Computed values

rock-salt zirconium(IV) carbide in Fm$\bar{3}$m, Rh atom occupying a Zr lattice site ($\mathrm{Rh_{Zr}}$), 1 out of 16 by r2SCAN+SOC → density of states within about 0.4 eV of the Fermi level 0.248 states/eV per atom
Mg2ScWO6 in R3, R3 order with 25% unlike pairs by DFT (r2SCAN) → density of states within about 0.4 eV of the Fermi level 0.626 states/eV per atom, energy relative to the R3 order with 100% unlike pairs 3.572 meV/atom
LaY4Ag in P4/mmm, Cu substituting for Ag, 1 in 4 by hybrid DFT (HSE06) → density of states within about 0.4 eV of the Fermi level 1.146 states/eV per atom
In$_4$AuIrCaSr in P1, +2% equibiaxial strain in (001), other strain components zero by HSE12 → density of states within about 0.4 eV of the Fermi level 0.365 states/eV per atom
ordered Si$_{0.5}$Ge$_{0.125}$Sn$_{0.375}$ in Pmm2, Co atom occupying a Si lattice site ($\mathrm{Co_{Si}}$) (site 3 of 3), 1 out of 16 by DFT (r2SCAN) → density of states within about 0.4 eV of the Fermi level 0.157 states/eV per atom
titanium trialuminide in P6$_3$/mmc by DFT-LDA → density of states within about 0.4 eV of the Fermi level 0.572 states/eV per atom
IrTa$_8$ in I4/mmm, neutral Ir on the Ta site ($\mathrm{Ir_{Ta}}$) (14-fold site), 27 atoms/cell by HSEsol → density of states within about 0.4 eV of the Fermi level 0.669 states/eV per atom
Bi$_2$AuY in P4/mmm, neutral Y vacancy ($\mathrm{V_{Y}}$), 32 atoms/cell by r2SCAN+SOC → density of states within about 0.4 eV of the Fermi level 0.450 states/eV per atom
Zn$_4$AgCa in F$\bar{4}$3m, neutral Ca on the Ag site ($\mathrm{Ca_{Ag}}$), 24 atoms/cell by HSE12s+SOC → density of states within about 0.4 eV of the Fermi level 0.307 states/eV per atom
RhPtPd2Ga2 in Pmc21 by DFT (PBEsol) → density of states within about 0.4 eV of the Fermi level 0.485 states/eV per atom, shear modulus (Hill average) 65.16 GPa, Young's modulus (Hill average) 176.5 GPa, Poisson's ratio (Hill average) 0.354, longitudinal speed of sound in a polycrystal 4.775 km/s, transverse speed of sound in a polycrystal 2.268 km/s
Ni$_7$Fe$_6$V in P4/mmm by DFT (PBEsol) → density of states within about 0.4 eV of the Fermi level 0.867 states/eV per atom, spin polarisation near the Fermi level -17.49 %, largest spin moment on one atom 2.498 μB
C$_{20}$H$_{16}$Br$_4$FeS$_8$Se$_8$ in P$\bar{1}$, under uniaxial strain of +0.5% in the [010] direction by rVV10 → density of states within about 0.4 eV of the Fermi level 0.125 states/eV per atom, spin polarisation near the Fermi level -41.96 %, largest spin moment on one atom 3.595 μB
WHfSi$_2$C$_4$ in P3m1, P3m1 ordering, 10% unlike pairs by hybrid DFT (HSE06) → density of states within about 0.4 eV of the Fermi level 0.205 states/eV per atom
Sn$_3$AuSb in P2$_1$/c by BEEF-vdW → density of states within about 0.4 eV of the Fermi level 0.414 states/eV per atom
NbMo3S4Se4 in P-6m2, Sb substituting for Mo (next to 3 S and 3 Se), 8.33% Sb by GFN1-xTB (tight binding) (remark: doubtful: it relaxed to a cell whose proportions differ from the given one's by over 8%) → density of states within about 0.4 eV of the Fermi level 0.443 states/eV per atom
GaFeMn in I4mm, neutral Fe on the Mn site ($\mathrm{Fe_{Mn}}$), 27 atoms/cell by DFT (PBEsol) (remark: doubtful: the cells may be in different spin or electronic states, so their differences needn't come from the stated change) → density of states within about 0.4 eV of the Fermi level 0.814 states/eV per atom, spin polarisation near the Fermi level -3.01 %, net spin moment of the cell 0.216 μB